Simulation summary

Ti2TaMo3 in Cmmm, #65
functional: AM05
cell volume: 187.4 Å³
number of atoms in the cell: 12
volume per atom: 15.62 Å³